Bi2Ti3O9 (C2/c) was studied in r2SCANh, where its electronic contribution to the dielectric constant equals 6.10, its frequency of the lowest-lying optic mode at the zone centre equals -80 cm-1 and its maximum zone-center phonon frequency with LO-TO splitting equals 1046 cm-1.
Within r2SCAN+rVV10, LiC12 (P6/mmm) is found to have a reflectivity at 450 nm of 14 %, a reflectivity at 550 nm of 14 %, a reflectivity at 633 nm of 23 % and a reflectivity at 650 nm of 26 %.
K2NiF5 (P4/mmm) was studied in HSE06, where its calculated minimum direct band gap equals 3.70 eV.
Fe2BP3O12 (P6_3/m) was studied in r2SCAN+U, where its calculated minimum direct band gap equals 3.01 eV.
Within PET-MAD-S 1.6 (machine-learned potential), wurtzite BeO (P63mc) (+6.75% shear strain between [1-100] and [11-20]) is found to have a strain energy of 15.87 meV atom⁻¹ and a shearing stress (τ) of 10.99 GPa.
MgHgZn2Te4 (R3m) was studied in LDA, where its volume equals 30.3 Å3/atom.
Within rVV10, NbPt2Se4Te2 (C2/m) is found to have a lowest Γ-point phonon frequency excluding acoustic modes (imaginary reported as negative) of -140.3 cm-1.
The 189Os Mössbauer spectrum of Na2BaOsO5 (Immm) was studied in r²SCAN, where its Os isomer shift relative to a ¹⁸⁹Ir source equals -0.86 mm/s.
YAg(CO3)2 (C2/c) was studied in r²SCAN, where its mean Ag Bader volume equals 21.1 Å3, its mean Y Bader volume equals 12.1 Å3, its mean C Bader volume equals 2.9 Å3 and its mean O Bader volume equals 14.0 Å3.
SrMnAl4 (Pmma) was studied in r²SCAN, where its worst-axis resistivity scaling figure of merit ρ_0 × λ equals 28.9 ×10⁻¹⁶ Ω m² and its transport spin polarization equals 13 %.
rhombohedral Sb2TeSe2 (0001) contacted by fcc Al (111) was studied in r2SCAN+rVV10 with HSE06 band edges (remark: this method failed a lab check: a barrier's change between two metals on one substrate), where its p-type barrier height equals 0.800 eV.
Within r²SCAN, K3F2Br (Immm) (+4.5% uniaxial strain along [100]) is found to have a maximum first-shell bond length around bromine of 3.557 angstrom and an average transverse strain of -1.197 %.